[r²SCAN] Ce3SiCl3 [Pm-3m]: unit-cell volume = 203.6 Å³, number of formula units Z = 1, volume per atom = 29.08 Å³
[r²SCAN] cubic GaNiFe6 [Fm-3m]: unit cell volume (Z = 4) = 380.5 Å³, volume per atom = 11.89 Å³
[PET-OMat-S (machine-learned potential)] monoclinic Au2Ag3Pd5Mg2 [Cm]: volume of the unit cell = 396.8 Å³, number of atoms in the cell = 24, volume per atom = 16.53 Å³
[LDA] half-Heusler lithium zinc phosphide: volume of the conventional unit cell = 176.5 Å³, number of atoms in the cell = 12
[PBE] tetragonal ZnPbSe2 [I4/mcm]: unit cell volume (16 atoms) = 386.7 Å³, volume per atom = 24.17 Å³
[r2SCAN+rVV10] tetragonal GaHg2LiS4 [I-42m]: cell volume V = 361.0 Å³, number of formula units Z = 2
[r²SCAN] Ti3C [Immm]: unit cell volume (Z = 2) = 116.8 Å³
[r2SCAN+rVV10] cubic ZnMg3Se4 [P-43m]: unit cell volume = 201.0 Å³, number of formula units Z = 1
[PBEsol] monoclinic InCd2CuSe4 [Cm]: volume of the conventional unit cell = 416.2 Å³, number of formula units Z = 2
[MACE-MPA-0 (machine-learned potential)] tetragonal Zn4SeTe3 [P-4m2]: volume of the unit cell = 226.3 Å³, number of formula units Z = 1
[r²SCAN] rhombohedral Au2SbAs [R-3m]: unit cell volume (hexagonal axes) = 254.9 Å³, number of formula units Z = 3
[PET-OMat-S+D3(BJ) (machine-learned potential)] hexagonal GaScO3 [P63/mmc]: unit cell volume (Z = 2) = 111.9 Å³, volume per atom = 11.19 Å³
[r²SCAN] tetragonal InMn3Cr2 [P4/mmm]: unit cell volume (Z = 1) = 73.93 Å³
[rigid-ion Morse (force field)] MgTiO3 [Cmcm]: unit cell volume = 201.5 Å³, number of atoms in the cell = 20, volume per atom = 10.07 Å³
[PBEsol] hexagonal tungsten mononitride (WN) [P63/mmc]: cell volume V (4 atoms) = 40.14 Å³
[BEEF-vdW] orthorhombic Pt3ZrSc2 [Immm]: unit cell volume = 231.0 Å³, number of atoms in the cell = 12, volume per atom = 19.25 Å³
[PBEsol] hexagonal Ga5RhZr3 [P-62m]: cell volume V = 151.6 Å³, number of formula units Z = 1
[PET-OMAD-S (machine-learned potential)] rhombohedral AlBNAs [R3m]: unit cell volume (hexagonal axes, 12 atoms) = 148.3 Å³
[LDA] CuIn2S4 [Fd-3m]: unit-cell volume = 1116 Å³, number of formula units Z = 8
[r2SCAN+rVV10] rhombohedral Al4Ba5Si4H6 [R3m]: unit cell volume (hexagonal axes, 57 atoms) = 1190 Å³, volume per atom = 20.88 Å³
[r²SCAN] Ga5N2P2As [C2221]: unit-cell volume (Z = 4) = 665.8 Å³
[EAM (force field)] orthorhombic Al3NiPt2 [Ibam]: unit cell volume = 391.7 Å³, number of atoms in the cell = 24
[MACE-MPA-0+D3(BJ) (machine-learned potential)] monoclinic ZnSeF [C2]: unit cell volume = 241.0 Å³, number of atoms in the cell = 12, volume per atom = 20.08 Å³
[r2SCAN+SOC] Ta5W4Cu [P4/mmm]: unit cell volume = 164.7 Å³, number of atoms in the cell = 10
[r²SCAN] SrCaZr2O6 [P4/mmm]: unit cell volume = 141.1 Å³, number of atoms in the cell = 10, volume per atom = 14.11 Å³
[PET-OMat-S (machine-learned potential)] CrMnAl2 [P4/mmm]: cell volume (4 atoms) = 54.09 Å³, volume per atom = 13.52 Å³
[r²SCAN] monoclinic Zn2Cd2SSe3 [Pm]: unit-cell volume (8 atoms) = 199.1 Å³
[PBEsol] monoclinic In2SrBa2As3P [Cm]: cell volume V (18 atoms) = 515.3 Å³
[r2SCAN+D3(BJ)] TeSe2 [C2]: unit cell volume = 174.1 Å³, number of formula units Z = 2
[LDA] cubic CdBa2H6 [Fm-3m]: cell volume = 501.3 Å³, number of atoms in the cell = 36
[r²SCAN] orthorhombic Pt2NiSc2Si2 [Pbam]: unit cell volume = 213.1 Å³, number of formula units Z = 2
[HSE06] orthorhombic sodium tantalate (NaTaO3) [Cmcm]: unit cell volume = 238.0 Å³, number of formula units Z = 4, volume per atom = 11.90 Å³